DFT results

Ba₆Ga₂O₈(O₂) (I4/m) by DFT-r2SCAN -> unit cell volume (Z = 2) 643.3 Å³, volume per atom 17.87 Å³
GeSiN₂O (Cc) by PET-OMAD-S (machine-learned potential) -> unit cell volume (20 atoms) 257.8 Å³
wurtzite aluminum arsenide by PET-OMAD-S+D3(BJ) (machine-learned potential) -> unit cell volume (4 atoms) 89.00 Å³, volume per atom 22.25 Å³
Y8CP3Se4 (R-3m) by DFT-r2SCAN -> unit cell volume (hexagonal axes, Z = 3) 1089 Å³
Sn₃CO₈ (C2) by MACE-MPA-0 (machine-learned potential) -> unit cell volume (24 atoms) 309.9 Å³
Pb2V2O5(SeO3)2 (P-1) by r2SCANh -> unit cell volume (34 atoms) 478.0 Å³, volume per atom 14.06 Å³
copper indium aluminum telluride (Cu₂InAlTe₄) (I4̄) by HSEsol -> unit cell volume 449.6 Å³, number of formula units Z 2, volume per atom 28.10 Å³
neptunium monophosphide (Fm3̄m) by DFT-HSE06 -> unit cell volume 180.5 Å³, number of atoms in the cell 8, volume per atom 22.56 Å³
magnesium aluminum indium telluride (MgAlInTe₄) (Ama2) by DFT-PBEsol -> unit cell volume (28 atoms) 926.9 Å³
YBrCl₂ (P1) by r2SCAN+D3(BJ)-ATM -> unit cell volume (8 atoms) 257.8 Å³
lanthanum scandate (P3m1) by DFT-PBEsol -> unit cell volume (5 atoms) 67.77 Å³
α-silver antimony sulfide (C2/c) by DFT-PBE -> unit cell volume (Z = 8) 789.6 Å³
KNi₂TeSe (Cmcm) by DFT-HSE06 -> unit cell volume (Z = 4) 441.7 Å³
rock-salt ZrN (Fm-3m) by WC -> unit cell volume (8 atoms) 94.11 Å³
Ca-Ir-Rh compound Ca₂Ir₃Rh (R3̄m) by DFT-PBEsol -> unit cell volume (hexagonal axes) 313.5 Å³, number of formula units Z 3
antiperovskite Ba₃SnO (Pm3̄m) by MACE-MPA-0 (machine-learned potential) -> unit cell volume (Z = 1) 165.8 Å³, volume per atom 33.16 Å³
strontium tin tungsten oxide (SrSnWO₆) (P312) by MS-PBEl -> unit cell volume (9 atoms) 135.6 Å³, volume per atom 15.06 Å³
Zn₂GeSiAs₄ (I4̄2m) by r2SCAN+rVV10 -> unit cell volume 347.7 Å³, number of formula units Z 2, volume per atom 21.73 Å³
Li₂TlPO₄ (I4̄2m) by SevenNet-0 (machine-learned potential) -> unit cell volume 209.0 Å³, number of atoms in the cell 16
beta-AgMgSb (P4/nmm) by DFT-PBE -> unit cell volume 136.9 Å³, number of formula units Z 2, volume per atom 22.81 Å³
strontium gallate (Fd3̄m) by DFT-r2SCAN -> unit cell volume 702.8 Å³, number of atoms in the cell 56
RbCON4H (P-1) by DFT-r2SCAN -> unit cell volume (Z = 2) 223.8 Å³, volume per atom 13.99 Å³
vanadium chromium silicide (V₂CrSi) (P4₂/mmc) by DFT-r2SCAN -> unit cell volume (Z = 2) 98.56 Å³, volume per atom 12.32 Å³
indium gallium nitride (In₃Ga₅N₈) (P3m1) by DFT-PBEsol -> unit cell volume (16 atoms) 205.9 Å³, volume per atom 12.87 Å³
La-Pt-Sn compound La₃Pt₂Sn₃ (Cmcm) by DFT-r2SCAN -> unit cell volume (Z = 4) 841.0 Å³
MoTaSi2 (R-3m) by DFT-PBE -> unit cell volume (hexagonal axes) 196.5 Å³, number of atoms in the cell 12, volume per atom 16.37 Å³
CoV2O5 (C2/c) by r2SCAN+U -> unit cell volume 386.2 Å³, number of atoms in the cell 32, volume per atom 12.07 Å³
yttrium niobium silicide (YNbSi) (P4/nmm) by DFT-PBEsol -> unit cell volume (Z = 2) 121.0 Å³
germanium diselenide (Fdd2) by DFT-r2SCAN -> unit cell volume (Z = 24) 2193 Å³
antifluorite lithium selenide by DFT-HSE06 -> unit cell volume (Z = 4) 213.1 Å³
magnesium hafnium nitride (MgHfN₂) (I4̄2d) by MACE-MPA-0 (machine-learned potential) -> unit cell volume 228.1 Å³, number of atoms in the cell 16
CsRb3H4Se4 (P1) by DFT-r2SCAN -> unit cell volume (12 atoms) 368.8 Å³, volume per atom 30.74 Å³